DFT results

- MoFeIrSn (R3m): PBEsol+DMFT electronic specific heat coefficient C_el/T 19.708 mJ/(mol K²)
- tetragonal MgAgAsO4 (I-4, #82): r2SCAN heat capacity at constant volume (50 K) 36.4 J/(mol K), heat capacity at constant volume (100 K) 66.5 J/(mol K), heat capacity at constant volume (200 K) 107.1 J/(mol K), heat capacity at constant volume (298 K) 130.9 J/(mol K), heat capacity at constant volume (600 K) 159.6 J/(mol K), heat capacity at constant volume (1000 K) 168.7 J/(mol K)